{"compound": "Ca2Ir2InGe3", "space_group": "Cm", "method": "r²SCAN", "field gradient Vzz (In) [×10²¹ V/m²]": 9.93, "field gradient's asymmetry (In)": 0.26, "quadrupole coupling size (In) [MHz]": 185, "highest NQR line (In) [MHz]": 30.7}
{"compound": "RhPdZnGa", "space_group": "P4mm", "method": "r²SCAN", "field gradient Vzz (Pd) [×10²¹ V/m²]": -2.76, "field gradient's asymmetry (Pd)": 0.00, "quadrupole coupling size (Pd) [MHz]": 44.1, "highest NQR line (Pd) [MHz]": 13.2, "field gradient Vzz (Zn) [×10²¹ V/m²]": 1.00, "field gradient's asymmetry (Zn)": 0.00}
{"compound": "Ru2Al3", "space_group": "I4/mmm", "method": "r²SCAN", "field gradient Vzz (Ru) [×10²¹ V/m²]": -1.72, "field gradient's asymmetry (Ru)": 0.00, "quadrupole coupling size (Ru) [MHz]": 19.2, "highest NQR line (Ru) [MHz]": 5.75}
{"compound": "Mg8Ag", "space_group": "I4/mmm", "method": "r²SCAN", "field gradient Vzz (Ag) [×10²¹ V/m²]": 2.27, "field gradient's asymmetry (Ag)": 0.00}
{"compound": "Mn3 O6 W1", "space_group": "R3", "method": "r2SCAN+U", "field gradient Vzz (W) [×10²¹ V/m²]": 6.37, "field gradient's asymmetry (W)": 0.00}
{"compound": "Bi1 F1 La2 N1", "space_group": "I-4m2", "method": "r²SCAN", "field gradient Vzz (La) [×10²¹ V/m²]": -11.1, "field gradient's asymmetry (La)": 0.64, "quadrupole coupling size (La) [MHz]": 55.4, "highest NQR line (La) [MHz]": 11.4, "field gradient Vzz (Bi) [×10²¹ V/m²]": -75.4, "field gradient's asymmetry (Bi)": 0.00}
{"compound": "C1 Ca1 Na3 O7 P1", "space_group": "P21/m", "method": "r²SCAN", "field gradient Vzz (Ca) [×10²¹ V/m²]": 3.42, "field gradient's asymmetry (Ca)": 0.14, "quadrupole coupling size (Ca) [MHz]": 3.37, "highest NQR line (Ca) [MHz]": 0.721, "field gradient Vzz (C) [×10²¹ V/m²]": 3.18, "field gradient's asymmetry (C)": 0.04}
{"compound": "YbNiSi2", "space_group": "Cmcm", "method": "r²SCAN", "field gradient Vzz (Ni) [×10²¹ V/m²]": 0.65, "field gradient's asymmetry (Ni)": 0.07, "quadrupole coupling size (Ni) [MHz]": 2.56, "highest NQR line (Ni) [MHz]": 1.28}
{"compound": "Be1 Si1 Te4 Tl2", "space_group": "I-42m", "method": "r2SCAN+rVV10", "field gradient Vzz (Si) [×10²¹ V/m²]": -0.054, "field gradient's asymmetry (Si)": 0.00, "field gradient Vzz (Te) [×10²¹ V/m²]": 39.2, "field gradient's asymmetry (Te)": 0.16}
{"compound": "LaAgOS (lanthanum silver oxysulfide)", "space_group": "P4/nmm", "method": "r²SCAN", "field gradient Vzz (Ag) [×10²¹ V/m²]": -1.30, "field gradient's asymmetry (Ag)": 0.00, "field gradient Vzz (La) [×10²¹ V/m²]": 9.93, "field gradient's asymmetry (La)": 0.00, "quadrupole coupling size (La) [MHz]": 49.5, "highest NQR line (La) [MHz]": 10.6}
{"compound": "Ag1 Al3 Ba2 Ge4", "space_group": "P-4m2", "method": "r²SCAN", "field gradient Vzz (Ba) [×10²¹ V/m²]": -3.02, "field gradient's asymmetry (Ba)": 0.67, "quadrupole coupling size (Ba) [MHz]": 17.3, "highest NQR line (Ba) [MHz]": 9.25, "field gradient Vzz (Ag) [×10²¹ V/m²]": -2.00, "field gradient's asymmetry (Ag)": 0.00}
{"compound": "MnNb2S6", "space_group": "C2/m", "method": "r2SCAN+rVV10", "field gradient Vzz (Mn) [×10²¹ V/m²]": 5.02, "field gradient's asymmetry (Mn)": 0.60, "quadrupole coupling size (Mn) [MHz]": 40.0, "highest NQR line (Mn) [MHz]": 11.3, "field gradient Vzz (Nb) [×10²¹ V/m²]": 2.87, "field gradient's asymmetry (Nb)": 0.42}